| compound | space group | case | theory | remark | result |
|---|---|---|---|---|---|
| La2CuAsS5 | Cmc21 | - | r2SCAN shifted to the HSE06 gap | - | index of refraction along a at a wavelength of 589 nm 4.37; nb(589 nm) 4.11; index of refraction along c at a wavelength of 589 nm 4.05 |
| K3Bi3PuS8 | #166 | - | r2SCAN+rVV10 | - | K 3p orbital occupancy per atom 6.0; normalized first moment of the occupied K 3p projected density of states about the VBM -13.11 eV; Bi 6s orbital occupancy per atom 2.0; normalized first moment of the occupied Bi 6s projected density of states about the VBM -9.51 eV; Bi 6p orbital occupancy per atom 2.1; Pu 6d orbital occupancy per atom 2.4 |
| Cs2PdSe8 | #142 | - | HSE06+D3 | - | heat of formation -0.57 eV/atom |
| CaMg5La2(100) slab | #139 | 7.4 Å film | r2SCAN | - | γ_surf 0.75 J/m2 |
| Pd2CuAl3 | P-3m1 | - | r2SCAN | - | ωp 6.86 eV; Fermi-surface rms average of vF 11.0 ×10⁵ m/s; ρ0λ product 11.8 ×10⁻¹⁶ Ω m²; minimum plasma frequency 5.84 eV; maximum plasma frequency 7.31 eV; resistivity–mean free path product along the best axis 10.4 ×10⁻¹⁶ Ω m² |
| PbSe | Cmcm | holes | r2SCAN + SOC | The undoped crystal's own electrons and holes change the coefficient by 10 μV/K or more up to 10¹⁹ per cm³ at 900 K, and the second set's often at heavier doping and lower temperature too. Those values hang on the gap, and on giving electrons and holes the same relaxation time. r2SCAN usually makes a gap too narrow. HSE06 gives these bands a gap of 0.88 eV | thermoelectric power at 300 K and a carrier density of 1e+18 cm⁻³ 486 μV/K; thermoelectric power at 300 K and a carrier density of 1e+19 cm⁻³ 294 μV/K; thermoelectric power at 300 K and a carrier density of 1e+20 cm⁻³ 128 μV/K; thermoelectric power at 300 K and a carrier density of 1e+21 cm⁻³ 45 μV/K |
| Na3CuTa4O12(100) slab | #137 | - | r2SCAN | - | surface IP 3.75 eV |
| BiCoTeO6 | #163 | at 300 K | r2SCAN+U | - | κph ∥ a 9.1 W/m·K; lattice thermal conductivity κl in the b direction 9.1 W/m·K; phonon thermal conductivity parallel to c 6.1 W/m·K |
| CeNiSi2 | #63 | - | r2SCAN | - | mean net atomic charge of Ce from Bader analysis 1.47 e; mean net atomic charge of Ni from Bader analysis -0.84 e; mean net atomic charge of Si from Bader analysis -0.32 e |
| BaMgSi | #129 | - | HSE06 + SOC | - | a-axis electrical conductivity per relaxation time σ/τ of the undoped material at 300 K 32 ×10¹⁸ per Ω m s; a-axis electrical conductivity per relaxation time σ/τ of the undoped material at 600 K 35 ×10¹⁸ per Ω m s; a-axis electrical conductivity per relaxation time σ/τ of the undoped material at 900 K 38 ×10¹⁸ per Ω m s; σcc/τ at zero doping and T = 300 K 10 ×10¹⁸ per Ω m s; σcc/τ at zero doping and T = 600 K 10 ×10¹⁸ per Ω m s; σcc/τ at zero doping and T = 900 K 11 ×10¹⁸ per Ω m s |
| Ca3InP3 | #62 | lanthanum-on-calcium substitution (LaCa), site 4c at 0.07 0.25 0.1, in the growth that favours it most | r2SCAN with HSE06 band edges | - | midgap formation energy 0.37 eV |
| TiFeSi2 | #71 | - | r2SCAN | - | Bader volume averaged over Ti sites 9.8 Å3; Bader volume averaged over Fe sites 11.9 Å3; Bader volume averaged over Si sites 14.7 Å3 |